DFT results

compound  symmetry  case  functional  result
Lu3Os3Ga8Sb  Pm-3m  -  r2SCAN0  magnetic moment 0.00 μ_B/atom
NiTiO3  R3c  -  r2SCAN+U  mean on-site interatomic force constant (IFC) for Ni 195 N/m; mean on-site interatomic force constant (IFC) for Ti 354 N/m; mean on-site interatomic force constant (IFC) for O 212 N/m
Hg2(H4TeO6)(H6TeO6)·2H2O  P-1, #2  -  r2SCAN+rVV10  electron band mass 1.10 mₑ
perovskite barium hafnium sulfide  -  -  Boltzmann equation in r2SCAN+rVV10  off-diagonal share of the lattice thermal conductivity at 300 K from r2SCAN Boltzmann transport 17.16 %; lattice thermal conductivity anisotropy ratio κ_max/κ_min at 300 K (BTE, r2SCAN) 1.14; worst-direction phonon thermal conductivity kph at 300 K (Boltzmann transport, r2SCAN) 1.72 W m⁻¹ K⁻¹; mean relative phonon linewidth at 300 K (BTE, r2SCAN) 3.66 %; isotropically averaged lattice contribution to the thermal conductivity at 300 K (vdW-corrected r2SCAN) 1.9 W m⁻¹ K⁻¹
C2H7GdO8S  P-1, #2  -  r2SCAN+rVV10  elastic stiffness constant C44 13.9 GPa; elastic stiffness constant C55 30.1 GPa; elastic stiffness constant C66 24.8 GPa; elastic stiffness constant C14 -0.2 GPa; elastic stiffness constant C15 0.6 GPa; elastic stiffness constant C16 -0.1 GPa
intermetallic Mg2AuIn  P4/mmm, #123  -  PET-OMAD-S (machine-learned potential)  lowest Γ-point phonon frequency excluding acoustic modes (imaginary reported as negative) 62.34 cm^-1
cerium nickel chloride CeNiCl6  P-31m, #162  -  r2SCAN+U+rVV10  enthalpy of formation -1.68 eV/atom
VPd  Pmma  +1.5% uniaxial strain along [100]  optPBE-vdW  lowest Γ-point phonon frequency excluding acoustic modes (imaginary reported as negative) 40.73 cm^-1